First-principles data

Compound  Space group  Functional  Result
ordered ZnS0.5Se0.5  P3m1  DFT (PBE)  conventional cell volume 87.36 Å³; number of atoms in the cell 4
CrRh2  I4/mmm  DFT (PBEsol)  unit cell volume 76.69 Å³; number of formula units Z 2
Ga3InSe4  Cm  HSE06+D3  unit-cell volume 840.1 Å³; number of formula units Z 4
SnCd2S4  I-4  r2SCAN+rVV10  volume of the unit cell (Z = 2) 351.5 Å³; volume per atom 25.11 Å³
Hg4BeTe5  Cm  revTPSS  cell volume 658.4 Å³; number of formula units Z 2
Al4Au4Na  I422  DFT (PBEsol)  conventional cell volume (Z = 2) 365.4 Å³
PtCdGe  Pnma  r2SCAN meta-GGA  volume of the unit cell 215.0 Å³; number of atoms in the cell 12
BaCu2S2  I4/mmm  DFT-LDA  unit cell volume 179.0 Å³; number of formula units Z 2
Sr2CuO3  Immm  MS-B86bl  unit cell volume 180.4 Å³; number of formula units Z 2; volume per atom 15.03 Å³
SnBaK2O4  P-1  MACE-MPA-0 (machine-learned potential)  conventional cell volume 145.3 Å³; number of formula units Z 1; volume per atom 18.17 Å³
AlB2-type terbium diboride  -  r2SCAN0  volume of the conventional unit cell (3 atoms) 36.63 Å³
ZnYFrPo3  Cmcm  r2SCAN+rVV10  unit-cell volume 925.4 Å³; number of formula units Z 4; volume per atom 38.56 Å³